Calculated properties

We ran r2SCAN on Y4MgRh5 in P4/mmm, tetragonal and found that its E above hull is 15 meV atom⁻¹, its E_coh per atom is 5.34 eV/atom, its DOS(EF) is 0.32 per eV per atom, its bare Sommerfeld coefficient is 7.5 mJ/(mol K²) and its crystallographic density Dx is 7.85 g cm⁻³. We ran r2SCAN on AgZn2Al2 in R-3m, rhombohedral and found that its E above hull is 27 meV atom⁻¹, its E_coh per atom is 2.60 eV/atom, its DOS(EF) is 0.22 per eV per atom, its bare Sommerfeld coefficient is 2.60 mJ/(mol K²) and its crystallographic density Dx is 6.24 g cm⁻³. We ran r2SCAN on ScFePd4Ga2 in P4/mmm and found that its E above hull is 74 meV atom⁻¹, its E_coh per atom is 4.47 eV/atom, its DOS(EF) is 0.52 per eV per atom, its bare Sommerfeld coefficient is 9.84 mJ/(mol K²) and its crystallographic density Dx is 9.21 g cm⁻³. When Ti2Pd6Pt in C2/m, monoclinic is calculated with r2SCAN, the E above hull is 63 meV atom⁻¹, the E_coh per atom is 5.00 eV/atom, the DOS(EF) is 0.73 per eV per atom, the bare Sommerfeld coefficient is 15.48 mJ/(mol K²), the crystallographic density Dx is 11.5 g cm⁻³ and the formation enthalpy with spin-orbit coupling is -0.586 eV/atom. We ran r2SCAN on Zr2Nb3Ge4 in P21/c, monoclinic and found that its E above hull is 0.0 meV atom⁻¹, its E_coh per atom is 5.91 eV/atom, its DOS(EF) is 0.35 per eV per atom, its bare Sommerfeld coefficient is 7.38 mJ/(mol K²) and its crystallographic density Dx is 7.90 g cm⁻³. We ran r2SCAN on Sc2TiPt2In3 in Amm2 and found that its E above hull is 7 meV atom⁻¹, its E_coh per atom is 4.76 eV/atom, its DOS(EF) is 0.43 per eV per atom, its bare Sommerfeld coefficient is 8.16 mJ/(mol K²), its crystallographic density Dx is 9.29 g cm⁻³ and its formation enthalpy with spin-orbit coupling is -0.840 eV/atom. When type-I clathrate NaBa3Si23 is calculated with r2SCAN, the E above hull is 32 meV atom⁻¹, the E_coh per atom is 4.37 eV/atom, the DOS(EF) is 0.37 per eV per atom, the bare Sommerfeld coefficient is 23.8 mJ/(mol K²) and the crystallographic density Dx is 3.30 g cm⁻³. We ran r2SCAN on Ti4Co5In in P4/mmm and found that its E above hull is 29 meV atom⁻¹, its E_coh per atom is 4.82 eV/atom, its DOS(EF) is 0.44 per eV per atom, its bare Sommerfeld coefficient is 10.4 mJ/(mol K²) and its crystallographic density Dx is 7.29 g cm⁻³. When Mo3B2 in P4/mbm, tetragonal is calculated with r2SCAN, the E above hull is 21 meV atom⁻¹, the E_coh per atom is 6.25 eV/atom, the DOS(EF) is 0.47 per eV per atom, the bare Sommerfeld coefficient is 5.50 mJ/(mol K²) and the crystallographic density Dx is 9.05 g cm⁻³. As measured, it has a density of 9.07 g/cm³ (tetragonal, theoretical density). When Ba2AgAu3In4 in P-4m2, tetragonal is calculated with r2SCAN, the E above hull is 12 meV atom⁻¹, the E_coh per atom is 3.26 eV/atom, the DOS(EF) is 0.59 per eV per atom, the bare Sommerfeld coefficient is 13.8 mJ/(mol K²), the crystallographic density Dx is 9.01 g cm⁻³ and the formation enthalpy with spin-orbit coupling is -0.593 eV/atom. When ScCo4Ga3 in P4/mmm is calculated with r2SCAN, the E above hull is 35 meV atom⁻¹, the E_coh per atom is 4.21 eV/atom, the DOS(EF) is 0.32 per eV per atom, the bare Sommerfeld coefficient is 6.08 mJ/(mol K²) and the crystallographic density Dx is 8.15 g cm⁻³. We ran r2SCAN on ScPtSi in P-62m, hexagonal and found that its E above hull is 54 meV atom⁻¹, its E_coh per atom is 6.01 eV/atom, its DOS(EF) is 0.39 per eV per atom, its bare Sommerfeld coefficient is 2.76 mJ/(mol K²), its crystallographic density Dx is 9.16 g cm⁻³ and its formation enthalpy with spin-orbit coupling is -1.210 eV/atom. When BaPtZn in Pnma, orthorhombic is calculated with r2SCAN, the E above hull is 51 meV atom⁻¹, the E_coh per atom is 3.75 eV/atom, the DOS(EF) is 0.32 per eV per atom, the bare Sommerfeld coefficient is 2.31 mJ/(mol K²), the crystallographic density Dx is 8.63 g cm⁻³ and the formation enthalpy with spin-orbit coupling is -0.651 eV/atom. When La3RuTe2 in I4/mmm is calculated with r²SCAN+rVV10, the E above hull is 47 meV atom⁻¹, the E_coh per atom is 5.33 eV/atom, the DOS(EF) is 0.44 per eV per atom, the bare Sommerfeld coefficient is 6.18 mJ/(mol K²), the crystallographic density Dx is 6.76 g cm⁻³ and the formation enthalpy with spin-orbit coupling is -1.261 eV/atom. When La8Ir4Pt in C2/m, monoclinic is calculated with r2SCAN, the E above hull is 10 meV atom⁻¹, the E_coh per atom is 5.84 eV/atom, the DOS(EF) is 0.76 per eV per atom, the bare Sommerfeld coefficient is 23.3 mJ/(mol K²), the crystallographic density Dx is 8.47 g cm⁻³ and the formation enthalpy with spin-orbit coupling is -0.755 eV/atom. We ran r2SCAN on ZrPd3Au2 in Cmmm, orthorhombic and found that its E above hull is 0.0 meV atom⁻¹, its E_coh per atom is 4.72 eV/atom, its DOS(EF) is 0.32 per eV per atom, its bare Sommerfeld coefficient is 4.50 mJ/(mol K²), its crystallographic density Dx is 13.46 g cm⁻³ and its formation enthalpy with spin-orbit coupling is -0.593 eV/atom. We ran r2SCAN on YRhGa in Pnma, orthorhombic and found that its E above hull is 0.0 meV atom⁻¹, its E_coh per atom is 5.08 eV/atom, its DOS(EF) is 0.57 per eV per atom, its bare Sommerfeld coefficient is 3.99 mJ/(mol K²) and its crystallographic density Dx is 7.69 g cm⁻³. We ran r2SCAN on Ca2Pt3AgAl4 in P-4m2, tetragonal and found that its E above hull is 35 meV atom⁻¹, its E_coh per atom is 4.75 eV/atom, its DOS(EF) is 0.52 per eV per atom, its bare Sommerfeld coefficient is 12.2 mJ/(mol K²), its crystallographic density Dx is 7.67 g cm⁻³ and its formation enthalpy with spin-orbit coupling is -0.893 eV/atom. We ran r²SCAN+rVV10 on Sr2IrC in Immm, orthorhombic and found that its E above hull is 16 meV atom⁻¹, its E_coh per atom is 5.02 eV/atom, its DOS(EF) is 0.52 per eV per atom, its bare Sommerfeld coefficient is 4.88 mJ/(mol K²), its crystallographic density Dx is 5.38 g cm⁻³ and its formation enthalpy with spin-orbit coupling is -0.217 eV/atom. When TiPd2Zn3 in P4mm, tetragonal is calculated with r2SCAN, the E above hull is 73 meV atom⁻¹, the E_coh per atom is 3.31 eV/atom, the DOS(EF) is 0.42 per eV per atom, the bare Sommerfeld coefficient is 5.94 mJ/(mol K²) and the crystallographic density Dx is 8.71 g cm⁻³. When YCo3Si2 in Imma, orthorhombic is calculated with r2SCAN, the E above hull is 26 meV atom⁻¹, the E_coh per atom is 5.21 eV/atom, the DOS(EF) is 0.28 per eV per atom, the bare Sommerfeld coefficient is 4.02 mJ/(mol K²) and the crystallographic density Dx is 6.70 g cm⁻³. We ran r²SCAN+rVV10 on La4SbP2O in Cmcm, orthorhombic and found that its E above hull is 24 meV atom⁻¹, its E_coh per atom is 5.79 eV/atom, its DOS(EF) is 0.42 per eV per atom, its bare Sommerfeld coefficient is 8.00 mJ/(mol K²), its crystallographic density Dx is 5.65 g cm⁻³ and its formation enthalpy with spin-orbit coupling is -2.080 eV/atom. When Ba4GaBi8 in Pmm2, orthorhombic is calculated with r²SCAN+rVV10, the E above hull is 57 meV atom⁻¹, the E_coh per atom is 3.19 eV/atom, the DOS(EF) is 0.38 per eV per atom, the bare Sommerfeld coefficient is 11.7 mJ/(mol K²), the crystallographic density Dx is 8.22 g cm⁻³ and the formation enthalpy with spin-orbit coupling is -0.722 eV/atom. We ran r2SCAN on Sr2Ag3Ga5 in Ibam and found that its E above hull is 27 meV atom⁻¹, its E_coh per atom is 3.01 eV/atom, its DOS(EF) is 0.38 per eV per atom, its bare Sommerfeld coefficient is 8.9 mJ/(mol K²) and its crystallographic density Dx is 6.53 g cm⁻³. We ran r2SCAN on TaFeGe in P4/nmm, tetragonal and found that its E above hull is 0.0 meV atom⁻¹, its E_coh per atom is 5.77 eV/atom, its DOS(EF) is 0.40 per eV per atom, its bare Sommerfeld coefficient is 2.82 mJ/(mol K²), its crystallographic density Dx is 11.65 g cm⁻³ and its formation enthalpy with spin-orbit coupling is -0.274 eV/atom. We ran r2SCAN on FeRh4Ga5 in P4/mmm, tetragonal and found that its E above hull is 44 meV atom⁻¹, its E_coh per atom is 4.64 eV/atom, its DOS(EF) is 0.28 per eV per atom, its bare Sommerfeld coefficient is 6.7 mJ/(mol K²) and its crystallographic density Dx is 10.12 g cm⁻³. We ran r²SCAN+rVV10 on Ba3In4Bi2 in C2/m, monoclinic and found that its E above hull is 83 meV atom⁻¹, its E_coh per atom is 3.19 eV/atom, its DOS(EF) is 0.20 per eV per atom, its bare Sommerfeld coefficient is 4.23 mJ/(mol K²), its crystallographic density Dx is 6.79 g cm⁻³ and its formation enthalpy with spin-orbit coupling is -0.704 eV/atom. When ZrIrZn in Cmcm, orthorhombic is calculated with r2SCAN, the E above hull is 0.0 meV atom⁻¹, the E_coh per atom is 5.57 eV/atom, the DOS(EF) is 0.37 per eV per atom, the bare Sommerfeld coefficient is 2.58 mJ/(mol K²), the crystallographic density Dx is 11.33 g cm⁻³ and the formation enthalpy with spin-orbit coupling is -0.804 eV/atom. We ran r2SCAN on LaPtAu4 in R3m, rhombohedral and found that its E above hull is 11 meV atom⁻¹, its E_coh per atom is 4.51 eV/atom, its DOS(EF) is 0.55 per eV per atom, its bare Sommerfeld coefficient is 7.80 mJ/(mol K²), its crystallographic density Dx is 15.59 g cm⁻³ and its formation enthalpy with spin-orbit coupling is -0.615 eV/atom. We ran r2SCAN on Rh2Au2Zn3 in R-3m, rhombohedral and found that its E above hull is 96 meV atom⁻¹, its E_coh per atom is 3.44 eV/atom, its DOS(EF) is 0.23 per eV per atom, its bare Sommerfeld coefficient is 3.85 mJ/(mol K²), its crystallographic density Dx is 12.42 g cm⁻³ and its formation enthalpy with spin-orbit coupling is -0.283 eV/atom. We ran r2SCAN on Cu11Ga9 in C2/m, monoclinic and found that its E above hull is 5 meV atom⁻¹, its E_coh per atom is 3.53 eV/atom, its DOS(EF) is 0.23 per eV per atom, its bare Sommerfeld coefficient is 11.0 mJ/(mol K²) and its crystallographic density Dx is 8.05 g cm⁻³. When K4Ce3ZrS8 in R-3m is calculated with r²SCAN+rVV10, the E above hull is 37 meV atom⁻¹, the E_coh per atom is 4.97 eV/atom, the DOS(EF) is 0.20 per eV per atom, the bare Sommerfeld coefficient is 7.5 mJ/(mol K²) and the crystallographic density Dx is 3.61 g cm⁻³.